{"formula": "orthorhombic bismuth selenide", "sg": "Pnma, orthorhombic", "xc": "SG4", "calculated direct gap Eg,dir [eV]": 0.936, "expt.": "Bi2Se3 (tetradymite, R-3m): band gap 0.27 eV (298 K)"}